Calculated properties

| crystal | symmetry | theory | result | experiment |
|---|---|---|---|---|
| SrSiTeO6 | P312 | r2SCAN meta-GGA | ordinary refractive index 1.816; refractive index n<sub>c</sub> (E ∥ c) 1.677 | - |
| ZnInGaSe<sub>3</sub>S | P1, No. 1 | r2SCAN and r2SCAN+rVV10 | refractive index n for polarisation along θ = 79° from z, φ = 148° from x 2.520; refractive index n for polarisation along θ = 56° from z, φ = −115° from x 2.528; refractive index n for polarisation along θ = 36° from z, φ = 43° from x 2.550 | - |
| CuAlSnSe4 | I-4 | r2SCAN meta-GGA | ordinary refractive index 2.842; refractive index n<sub>c</sub> (E ∥ c) 2.928 | - |
| Sr<sub>4</sub>BiAsO | I4mm, No. 107 | r2SCAN and r2SCAN+rVV10 | ordinary refractive index 2.740; refractive index n<sub>c</sub> (E ∥ c) 2.653 | - |
| Sr(AsF6)2 | I-42d | r2SCAN meta-GGA | ordinary refractive index 1.322; refractive index n<sub>c</sub> (E ∥ c) 1.339 | - |
| barium carbonate | R3m, No. 160 | r2SCAN meta-GGA | ordinary refractive index 1.727; refractive index n<sub>c</sub> (E ∥ c) 1.540 | BaCO3 (Pnma): refractive index = 1.6 (pigment); BaCO3 (witherite, Pnma): refractive index = 1.6 (powder, pigment, direction-averaged) |
| CaAg<sub>2</sub>F<sub>8</sub> | I422, No. 97 | r2SCAN meta-GGA | ordinary refractive index 1.628; refractive index n<sub>c</sub> (E ∥ c) 1.711 | - |
| wurtzite aluminium arsenide | P6<sub>3</sub>mc, No. 186 | r2SCAN meta-GGA | ordinary refractive index 2.846; refractive index n<sub>c</sub> (E ∥ c) 2.902 | AlAs (F-43m): refractive index = 3.18 (near band-gap wavelength), refractive index = 3.2 (300 K) |
| AuAsO<sub>4</sub> | I-4, No. 82 | r2SCAN meta-GGA | ordinary refractive index 2.307; refractive index n<sub>c</sub> (E ∥ c) 1.799 | - |
| Ta<sub>4</sub>Ir<sub>5</sub>Sb<sub>5</sub> | I-4, No. 82 | r2SCAN meta-GGA | ordinary refractive index 4.002; refractive index n<sub>c</sub> (E ∥ c) 4.027 | - |
| dialuminium titanium pentaoxide | Cmc2<sub>1</sub>, No. 36 | r2SCAN meta-GGA | n<sub>a</sub> 1.994; refractive index n<sub>b</sub> (E ∥ b) 1.983; refractive index n<sub>c</sub> (E ∥ c) 1.911 | Al2TiO5 (Cmcm): refractive index = 2.06 (at 589 nm, greatest principal value); Al2TiO5 (orthorhombic, Cmcm): refractive index = 1.98 (at 589 nm, least principal value) |
| Zn4Si2O7(OH)2·H2O | Imm2 | r2SCAN meta-GGA | n<sub>a</sub> 1.629; refractive index n<sub>b</sub> (E ∥ b) 1.625; refractive index n<sub>c</sub> (E ∥ c) 1.650 | refractive index = 1.62 (hemimorphite, at 589 nm, single value), refractive index = 1.62 (hemimorphite, at 589 nm, mean index) |